Computed values

W2MoSi6 [#21], (001) biaxial strain, ε = +1% by hybrid DFT (HSE06) -> calculated Eg^dir 0.856 eV